{"formula": "calcium zinc phosphide (Ca2ZnP2)", "sg": "Cmc21", "xc": "DFT-r2SCAN", "elastic modulus c44 [GPa]": 34.7, "elastic modulus c55 [GPa]": 47.7, "elastic modulus c66 [GPa]": 45.4}
{"formula": "SrAgCu2Sb2", "sg": "P-3m1", "case": "(10-10) surface, 11.4 Å film", "xc": "DFT-PBEsol", "DOS within ~0.2 eV of EF [states/eV per atom]": 0.488}
{"formula": "Y6Ge2SiSe3", "sg": "C2/m", "xc": "DFT-HSE06", "calculated bandgap energy [eV]": 0.00}
{"formula": "V-Rh-Ir compound VRhIr2", "sg": "Cmcm", "xc": "DFT-r2SCAN", "ΔHf [eV/atom]": -0.52}
{"formula": "Ca-Pt-Ga compound Ca3Pt7Ga2", "sg": "R-3m", "xc": "DFT-r2SCAN", "average Bader charge of Ca [e]": 1.44, "average Bader charge of Pt [e]": -0.81, "average Bader charge of Ga [e]": 0.66}
{"formula": "potassium barium molybdenum oxide (K2BaMo2O8)", "sg": "R-3m", "xc": "DFT-HSE06", "a-axis length [angstrom]": 6.081, "lattice constant c [angstrom]": 21.40, "ρ [g cm⁻³]": 3.892, "average nearest-neighbor distance [angstrom]": 1.975, "average bond length from Mo to its 4 closest atoms [angstrom]": 1.756}
{"formula": "ordered Ta0.5Nb0.5W0.5Mo0.5", "sg": "F-43m", "xc": "DFT-PBEsol", "remark": "without LO-TO splitting", "highest optical phonon frequency at Γ [1/cm]": 243}
{"formula": "Be2GeSiN4", "sg": "I-4", "case": "electrons", "xc": "HSE06+SOC", "300 K Seebeck coefficient when doped to 1e+18 carriers per cubic centimeter [uV/K]": -432, "300 K Seebeck coefficient when doped to 1e+19 carriers per cubic centimeter [uV/K]": -242, "300 K Seebeck coefficient when doped to 1e+20 carriers per cubic centimeter [uV/K]": -95, "300 K Seebeck coefficient when doped to 1e+21 carriers per cubic centimeter [uV/K]": -25}
{"formula": "rubidium lanthanum rhenium nitride (Rb2LaReN4)", "sg": "I-4", "xc": "HSE06+BSE", "remark": "doubtful", "binding energy E_bind of the lowest momentum-direct exciton [eV]": 0.556, "energy of the first bright exciton [eV]": 2.514}
{"formula": "Pd2Pt2Cu3", "sg": "C2/m", "xc": "DFT-r2SCAN", "Fermi-level density of states [per eV per atom]": 0.82}
{"formula": "(010)-oriented NaUP3O11 surface", "sg": "P21/c", "case": "top layer Na (out of NaO), then O (out of NaO), 2 O, O, O, P, PO, O, U, PO, 2 O, O, O, 2 O, PO, U, O, PO, P, O, O, 2 O, NaO, NaO and 2 O", "xc": "DFT-r2SCAN", "surface energy per unit area [J/m2]": 0.42}
{"formula": "barium molybdenum oxide (Ba6Mo3O14)", "sg": "P3", "xc": "DFT-PBEsol", "ΔHf [eV/atom]": -2.58}
{"formula": "Y2NiIrAl", "sg": "Imm2", "xc": "DFT-r2SCAN", "shear elastic modulus [GPa]": 39.4, "Young's modulus (Y) [GPa]": 106, "Poisson's ratio ν": 0.34, "ρ [g cm⁻³]": 7.78, "bulk modulus of elasticity [GPa]": 112, "universal anisotropy index (5G_V/GR + KV/KR − 6)": 0.72}
{"formula": "Cs2SeI4", "sg": "I4/mmm", "case": "under biaxial strain of -1.5% in the (001) plane", "xc": "r2SCAN+D4", "softest optical mode frequency at q = 0 (negative if unstable) [1/cm]": 11.30, "orientationally averaged electronic relative permittivity εr,∞": 3.813, "directionally averaged long-wavelength refractive index": 1.953}
{"formula": "pyrochlore La2Sn2O7", "case": "neutral missing Sn atom (V_{Sn}), at the Sn-rich extreme", "xc": "DFT-r2SCAN", "E_f (unrelaxed) [eV]": 13.48, "ΔM_tot [Bohr magnetons]": 2}
{"formula": "gallium sulfide (GaS)", "sg": "P-6m2", "case": "mobile electrons", "xc": "HSE06+SOC", "maximum PF/τ at 300 K [×10¹⁰ W/(m K² s)]": 22, "maximum PF/τ at 600 K [×10¹⁰ W/(m K² s)]": 46, "maximum PF/τ at 900 K [×10¹⁰ W/(m K² s)]": 74}